Ni₄B₃ (Pnma)
functional: DFT (r2SCAN)
net magnetic moment: 0.00 μB/formula unit

Lu₃NaO₄Cl₂ (Cmcm)
functional: DFT (PBE)
total magnetic moment per formula unit: 0.00 μB

Pb₂Ga₃Ni₅ (Cmcm)
functional: DFT (PBE)
total spin moment: 0.00 μB/formula unit

Nb₃FeCa₃RbO₁₃ (P2₁)
functional: DFT (r2SCAN)
net moment: 0.00 μB/formula unit

SnSiF₆ (P3)
functional: DFT (r2SCAN)
total spin moment: 0.00 μB per formula unit

Ni₆Nb₇ mu phase
functional: DFT (PBEsol)
magnetic moment: 0.00 μB/formula unit

TcCuCa₂O₆ (P2₁/c)
functional: r²SCAN+U
total magnetic moment: 0.00 μB per formula unit

Pt₂Ni₉Sb (P3̄m1)
functional: DFT (r2SCAN)
total magnetic moment: 6.14 μB per formula unit

Y₂LaP₃ (C2/m)
functional: r²SCAN+rVV10
net moment: 0.00 μB/formula unit

Ba6SbO4(AsO4)3 (R3m)
functional: DFT (r2SCAN)
total magnetic moment per formula unit: 0.00 μ_B

Cr₂GaCuSe₆ (R3)
functional: hybrid DFT (HSE06)
remark: another spin order may be lower
magnetic moment per formula unit: 4.52 μB

Ni₅Ge (C2/m)
functional: DFT (PBEsol)
magnetic moment per formula unit: 0.50 μB

Al₂BeC₂ (R3̄m)
functional: DFT (PBE)
total magnetic moment: 0.00 μB per formula unit

Tc₂TaO₉ (P3̄m1)
functional: DFT (r2SCAN)
net magnetic moment: 0.00 μB/formula unit

PtNiO2 (R-3m)
functional: DFT (LDA)
remark: not the ground state; doubtful: the smearing may have much effect on the result
total magnetic moment: 0.43 μB/formula unit

Al₂Co₂Si (P3̄m1)
functional: DFT (r2SCAN)
magnetic moment per formula unit: 0.00 μB